DFT results

At the r2SCAN level, K8Na3Tl13 (R-3m) shows an electric field gradient (EFG) V_zz at sodium nuclei of -1.26 ×10²¹ V/m², an EFG asymmetry parameter η at the Na site of 0.36, a Na quadrupolar coupling magnitude of 3.16 MHz and a Na NQR frequency ν_NQR (highest line) of 1.61 MHz.
At the r2SCAN level, rhombohedral Ba₆Ru₂ON₆ (R-3, rhombohedral) shows an electric field gradient (EFG) V_zz at barium nuclei of -9.66 ×10²¹ V/m², an EFG asymmetry parameter η at the Ba site of 0.59, a Ba quadrupolar coupling magnitude of 55.1 MHz, a Ba NQR frequency ν_NQR (highest line) of 29.1 MHz, an electric field gradient (EFG) V_zz at ruthenium nuclei of 4.91 ×10²¹ V/m² and an EFG asymmetry parameter η at the Ru site of 0.00.
According to r2SCAN, hexagonal HfRh₆SiP₃ (P-6, hexagonal) has an electric field gradient (EFG) V_zz at phosphorus nuclei of 4.74 ×10²¹ V/m² and an EFG asymmetry parameter η at the P site of 0.65.
According to r2SCAN, monoclinic Cu₂ZrTeSeS (C2/m, monoclinic) has an electric field gradient (EFG) V_zz at selenium nuclei of 11.4 ×10²¹ V/m², an EFG asymmetry parameter η at the Se site of 0.78, an electric field gradient (EFG) V_zz at sulfur nuclei of -7.55 ×10²¹ V/m², an EFG asymmetry parameter η at the S site of 0.05, a S quadrupolar coupling magnitude of 12.7 MHz and a S NQR frequency ν_NQR (highest line) of 6.34 MHz.
According to r2SCAN, tetragonal Pd₂RhSb (P4/mmm, tetragonal) has an electric field gradient (EFG) V_zz at antimony nuclei of 7.12 ×10²¹ V/m², an EFG asymmetry parameter η at the Sb site of 0.00, a Sb quadrupolar coupling magnitude of 93.5 MHz and a Sb NQR frequency ν_NQR (highest line) of 28.1 MHz.
At the r2SCAN level, rhombohedral NaCu₄As₂ (R-3m, rhombohedral) shows an electric field gradient (EFG) V_zz at sodium nuclei of -0.21 ×10²¹ V/m², an EFG asymmetry parameter η at the Na site of 0.00, a Na quadrupolar coupling magnitude of 0.526 MHz, a Na NQR frequency ν_NQR (highest line) of 0.263 MHz, an electric field gradient (EFG) V_zz at arsenic nuclei of -4.09 ×10²¹ V/m² and an EFG asymmetry parameter η at the As site of 0.00.
At the r2SCAN level, triclinic potassium hexafluorocuprate(III) (P-1, triclinic) shows an electric field gradient (EFG) V_zz at copper nuclei of 0.11 ×10²¹ V/m², an EFG asymmetry parameter η at the Cu site of 0.93, a Cu quadrupolar coupling magnitude of 0.583 MHz and a Cu NQR frequency ν_NQR (highest line) of 0.331 MHz.
According to r2SCAN, CaAgZnF6 (P42nm) has an electric field gradient (EFG) V_zz at silver nuclei of 25.3 ×10²¹ V/m², an EFG asymmetry parameter η at the Ag site of 0.21, an electric field gradient (EFG) V_zz at calcium nuclei of 2.91 ×10²¹ V/m², an EFG asymmetry parameter η at the Ca site of 0.99, a Ca quadrupolar coupling magnitude of 2.87 MHz and a Ca NQR frequency ν_NQR (highest line) of 0.550 MHz.
At the r2SCAN level, rhombohedral CaIr(BO₃)₂ (R-3, rhombohedral) shows an electric field gradient (EFG) V_zz at oxygen nuclei of 8.97 ×10²¹ V/m², an EFG asymmetry parameter η at the O site of 0.81, an O quadrupolar coupling magnitude of 5.55 MHz and an O NQR frequency ν_NQR (highest line) of 1.51 MHz.
At the r2SCAN level, LaPt2Si2 (P21/c) shows an electric field gradient (EFG) V_zz at lanthanum nuclei of -3.50 ×10²¹ V/m², an EFG asymmetry parameter η at the La site of 0.91, a La quadrupolar coupling magnitude of 17.4 MHz and a La NQR frequency ν_NQR (highest line) of 3.40 MHz.
According to r2SCAN, orthorhombic Ca₃Pt₃Al (Cmcm, orthorhombic) has an electric field gradient (EFG) V_zz at aluminum nuclei of 4.86 ×10²¹ V/m², an EFG asymmetry parameter η at the Al site of 0.34, an Al quadrupolar coupling magnitude of 17.2 MHz and an Al NQR frequency ν_NQR (highest line) of 5.06 MHz.
According to r2SCAN, monoclinic BaPt₂Si₂ (C2/m, monoclinic) has an electric field gradient (EFG) V_zz at barium nuclei of -12.8 ×10²¹ V/m², an EFG asymmetry parameter η at the Ba site of 0.82, a Ba quadrupolar coupling magnitude of 73.2 MHz, a Ba NQR frequency ν_NQR (highest line) of 40.5 MHz, an electric field gradient (EFG) V_zz at silicon nuclei of 3.32 ×10²¹ V/m² and an EFG asymmetry parameter η at the Si site of 0.24.
At the r2SCAN level, monoclinic K₂Hg₂TeO₆ (C2/m, monoclinic) shows an electric field gradient (EFG) V_zz at potassium nuclei of -3.18 ×10²¹ V/m², an EFG asymmetry parameter η at the K site of 0.58, a K quadrupolar coupling magnitude of 4.64 MHz, a K NQR frequency ν_NQR (highest line) of 2.45 MHz, an electric field gradient (EFG) V_zz at tellurium nuclei of 5.90 ×10²¹ V/m² and an EFG asymmetry parameter η at the Te site of 0.45.
According to r2SCAN, hexagonal Sc₃Pt₂AuIn₃ (P-62m, hexagonal) has an electric field gradient (EFG) V_zz at scandium nuclei of 2.36 ×10²¹ V/m², an EFG asymmetry parameter η at the Sc site of 0.07, a Sc quadrupolar coupling magnitude of 12.5 MHz, a Sc NQR frequency ν_NQR (highest line) of 2.68 MHz, an electric field gradient (EFG) V_zz at indium nuclei of 11.9 ×10²¹ V/m² and an EFG asymmetry parameter η at the In site of 0.79.
At the r2SCAN level, beta-Cu2V2O7 (C2/c) shows an electric field gradient (EFG) V_zz at copper nuclei of -14.2 ×10²¹ V/m², an EFG asymmetry parameter η at the Cu site of 0.44, a Cu quadrupolar coupling magnitude of 75.7 MHz, a Cu NQR frequency ν_NQR (highest line) of 39.1 MHz, an electric field gradient (EFG) V_zz at vanadium nuclei of 3.29 ×10²¹ V/m² and an EFG asymmetry parameter η at the V site of 0.40.
According to r²SCAN+rVV10, C13H13ClO5 (C2) has an electric field gradient (EFG) V_zz at chlorine nuclei of 33.1 ×10²¹ V/m², an EFG asymmetry parameter η at the Cl site of 0.03, a Cl quadrupolar coupling magnitude of 65.3 MHz and a Cl NQR frequency ν_NQR (highest line) of 32.7 MHz.
At the r2SCAN level, orthorhombic RhPd₅Zn₆ (Cmmm, orthorhombic) shows an electric field gradient (EFG) V_zz at rhodium nuclei of 2.26 ×10²¹ V/m² and an EFG asymmetry parameter η at the Rh site of 0.60.
At the r2SCAN level, tetragonal Nb₃PdAu (I4mm, tetragonal) shows an electric field gradient (EFG) V_zz at palladium nuclei of -5.52 ×10²¹ V/m², an EFG asymmetry parameter η at the Pd site of 0.00, a Pd quadrupolar coupling magnitude of 88.1 MHz and a Pd NQR frequency ν_NQR (highest line) of 26.4 MHz.
According to r2SCAN, tetragonal U₂Rh₂In (P4/mbm, tetragonal) has an electric field gradient (EFG) V_zz at rhodium nuclei of -13.0 ×10²¹ V/m², an EFG asymmetry parameter η at the Rh site of 0.52, an electric field gradient (EFG) V_zz at indium nuclei of 7.69 ×10²¹ V/m², an EFG asymmetry parameter η at the In site of 0.00, an In quadrupolar coupling magnitude of 143 MHz and an In NQR frequency ν_NQR (highest line) of 23.9 MHz.
At the r²SCAN+rVV10 level, Cs2LiTiSb2 (Ibam) shows an electric field gradient (EFG) V_zz at antimony nuclei of 9.77 ×10²¹ V/m², an EFG asymmetry parameter η at the Sb site of 0.52, a Sb quadrupolar coupling magnitude of 128 MHz and a Sb NQR frequency ν_NQR (highest line) of 36.8 MHz.
At the r2SCAN level, orthorhombic V₁₂Rh₃Si (Pmmm, orthorhombic) shows an electric field gradient (EFG) V_zz at silicon nuclei of -0.58 ×10²¹ V/m² and an EFG asymmetry parameter η at the Si site of 0.69.
At the r2SCAN level, Y3Mg3Cu2Ag (P-62m) shows an electric field gradient (EFG) V_zz at yttrium nuclei of 2.37 ×10²¹ V/m², an EFG asymmetry parameter η at the Y site of 0.42, an electric field gradient (EFG) V_zz at magnesium nuclei of -0.18 ×10²¹ V/m², an EFG asymmetry parameter η at the Mg site of 0.44, a Mg quadrupolar coupling magnitude of 0.884 MHz and a Mg NQR frequency ν_NQR (highest line) of 0.256 MHz.
According to r2SCAN, tetragonal Mg₃Bi (I4/mmm, tetragonal) has an electric field gradient (EFG) V_zz at bismuth nuclei of 23.9 ×10²¹ V/m², an EFG asymmetry parameter η at the Bi site of 0.00, a Bi quadrupolar coupling magnitude of 244 MHz and a Bi NQR frequency ν_NQR (highest line) of 40.6 MHz.
According to r²SCAN+rVV10, monoclinic SnHSe₂ (Pm, monoclinic) has an electric field gradient (EFG) V_zz at hydrogen nuclei of 1.42 ×10²¹ V/m², an EFG asymmetry parameter η at the H site of 0.12, a H quadrupolar coupling magnitude of 0.098 MHz and a H NQR frequency ν_NQR (highest line) of 0.077 MHz.